DFT results

ZrWSe2Te2 (space group P-6m2) / rVV10 (remark: doubtful: the cell is unstable against strain in DFT) / elastic constant C11 25.84 GPa / elastic constant C12 43.18 GPa / elastic constant C13 27.69 GPa / elastic constant C33 46.06 GPa / elastic constant C44 11.28 GPa
SrMg₃S₄ (space group #123) / mBEEF / cell volume per atom 21 Å^3/atom